CsSbWO6 (Imma) / r2SCAN meta-GGA / volume of the unit cell (36 atoms) 548.0 Å³
NiPt (R-3m) / DFT (PBE) / conventional cell volume (hexagonal axes, 6 atoms) 81.48 Å³
orthorhombic CaY2H6 (Immm) / r2SCAN meta-GGA / volume of the conventional unit cell 218.0 Å³ / number of formula units Z 2
monoclinic Li3US4 (P2/c) / r2SCAN meta-GGA / volume of the unit cell (Z = 2) 305.9 Å³
monoclinic scandium thiophosphate (C2/m) / r2SCAN+rVV10 / unit cell volume (24 atoms) 542.4 Å³ / volume per atom 22.60 Å³
Pb2PoTe (Fd-3m) / r2SCAN+rVV10 / volume of the unit cell (Z = 16) 2252 Å³
tetragonal dicobalt boride (I4/mcm) / PBE0 / conventional cell volume (12 atoms) 103.8 Å³
monoclinic HfTiNb2Si4 (Pm) / PET-OMAD-S (machine-learned potential) / unit cell volume 122.7 Å³ / number of formula units Z 1 / volume per atom 15.34 Å³
tetragonal Ni2CuSn (I-4m2) / r2SCAN+rVV10 / volume of the unit cell 102.5 Å³ / number of formula units Z 2 / volume per atom 12.82 Å³
Fe8Ni2Ge (C2/m) / r2SCAN meta-GGA / conventional cell volume 259.6 Å³ / number of formula units Z 2
cubic YGaO3 (Pm-3m) / vdW-DF-C09 / unit cell volume 55.34 Å³ / number of atoms in the cell 5
Ir2CuP2Cl (I4/mmm) / r2SCAN meta-GGA / unit cell volume (Z = 2) 214.1 Å³
trigonal dicesium uranium hexachloride (P-3m1) / r2SCAN+U / conventional cell volume (Z = 1) 301.1 Å³
Zn2Ge3O8 (C2/m) / r2SCAN meta-GGA / unit-cell volume (Z = 2) 271.7 Å³ / volume per atom 10.45 Å³
orthorhombic ScTi3V4Mo4B8C4 (Amm2) / DFT (PBEsol) / unit-cell volume 479.0 Å³ / number of atoms in the cell 48
orthorhombic LaRh2P (Cmmm) / MS0 / volume of the conventional unit cell 289.9 Å³ / number of formula units Z 4
orthorhombic Ba13B66 (Amm2) / r2SCAN+rVV10 / volume of the unit cell 1904 Å³ / number of formula units Z 2
monoclinic In2AlGaP2As2 (P2) / r2SCAN meta-GGA / cell volume V 193.1 Å³ / number of formula units Z 1 / volume per atom 24.13 Å³
trigonal Hf2PtSe4Te2 (P3m1) / r2SCAN+D3(BJ) / cell volume 228.3 Å³ / number of atoms in the cell 9 / volume per atom 25.37 Å³
orthorhombic W12O32N (Amm2) / r2SCAN meta-GGA / volume of the conventional unit cell (Z = 2) 1220 Å³
w-boron nitride / r2SCAN meta-GGA / unit cell volume 23.55 Å³ / number of formula units Z 2
rhombohedral ZnPb2Sn2Te5 (R3m) / r2SCAN meta-GGA (remark: doubtful: this method may have relaxed the cell to another structure than the given one) / unit cell volume (hexagonal axes) 990.5 Å³ / number of formula units Z 3
orthorhombic RuTeSe (Pca21) / optB86b-vdW / unit-cell volume (Z = 4) 239.9 Å³
rhombohedral Sr3Ni3Ga4 (R3m) / r2SCAN meta-GGA / unit cell volume (hexagonal axes, 30 atoms) 639.0 Å³